DFT-r2SCAN predicts that CePbSr$_{4}$O$_{8}$ (space group P2/m, #10) has a net magnetic moment μ of 0.00 Bohr magnetons per atom.
DFT-r2SCAN gives Na2TlAuO2 (space group Pnnm) a net magnetic moment μ of 0.00 Bohr magnetons per atom.
DFT-PBE predicts that Ru$_{3}$ZrC (space group Pm$\bar{3}$m, #221) has a net magnetic moment μ of 0.00 Bohr magnetons per atom.
r2SCAN+rVV10 predicts that BaKPo$_{3}$ (space group Cmcm, #63) has a net magnetic moment μ of 0.00 Bohr magnetons per atom.
DFT-HSE06 predicts that HgCu$_{2}$I$_{4}$ (space group I$\bar{4}$, #82) has a net magnetic moment μ of 0.00 Bohr magnetons per atom.
DFT-r2SCAN gives ScPtZn (space group P63/mmc) a net magnetic moment μ of 0.00 Bohr magnetons per atom.
DFT-PBE gives CaY2O4 (space group Fd-3m) a net magnetic moment μ of 0.00 Bohr magnetons per atom.
r2SCAN+rVV10 predicts that Ba$_{2}$Ag$_{2}$Se$_{3}$ (space group R$\bar{3}$m, #166) has a net magnetic moment μ of 0.00 Bohr magnetons per atom.
r2SCAN+U gives CrCaF$_{4}$ (space group I4/mcm, #140) a net magnetic moment μ of 0.67 Bohr magnetons per atom.
DFT-r2SCAN predicts that VCuCs$_{2}$Se$_{4}$ (space group Fddd, #70) has a net magnetic moment μ of 0.00 Bohr magnetons per atom.
r2SCAN+rVV10 predicts that trigonal Ce(HPO$_3$)$_2$ (space group P-3m1) has a net magnetic moment μ of 0.00 Bohr magnetons per atom.
DFT-r2SCAN gives TiNbN2 (space group I41/amd) a net magnetic moment μ of 0.00 Bohr magnetons per atom.